Calculated properties

At the DFT-r2SCAN level, Mg2ZrO4 (C2/m) shows a volume of 12.9 Å³ per atom.